First-principles data

Q: What does r²SCAN+rVV10 shifted to the HSE06 gap give for Cs4AuSF (#107)?
A: The calculated excess of the optical onset over the energy gap is 0.11 eV, the direct absorption edge (α = 10 μm⁻¹) is 3.10 eV, the direct-transition absorption coefficient α(589 nm) is 0.00 per μm and the η_max of an ideal 0.5 μm thick solar cell (direct transitions only) is 9.8 %.

Q: What does r²SCAN+rVV10 shifted to the HSE06 gap give for CsHo3Te5 (#62) (remark: 4f levels left out)?
A: The calculated excess of the optical onset over the energy gap is 0.78 eV, the direct absorption edge (α = 10 μm⁻¹) is 2.55 eV, the direct-transition absorption coefficient α(589 nm) is 0.96 per μm and the η_max of an ideal 0.5 μm thick solar cell (direct transitions only) is 13.8 %.

Q: What does r²SCAN shifted to the HSE06 gap give for anti-B-sesquioxide-type magnesium nitride (#12)?
A: The calculated excess of the optical onset over the energy gap is 0.06 eV, the direct absorption edge (α = 10 μm⁻¹) is 3.70 eV, the direct-transition absorption coefficient α(589 nm) is 0.00 per μm and the η_max of an ideal 0.5 μm thick solar cell (direct transitions only) is 8.2 %.